First-principles data

rVV10 gives YbAgGe [#189] a volume of the conventional unit cell of 192.5 Å³ and a number of formula units Z of 3. PET-OMat-S (machine-learned potential) gives SnO₂ [#194] a volume of the conventional unit cell (Z = 4) of 353.2 Å³ and a volume per atom of 29.43 Å³. HISS predicts that PdRh₂Zn [#119] has a volume of the conventional unit cell of 110.0 Å³, a number of formula units Z of 2 and a volume per atom of 13.75 Å³. PBE+D3(BJ) predicts that Bi4Sb2Te5Se [P3m1] has a volume of the conventional unit cell (12 atoms) of 384.5 Å³.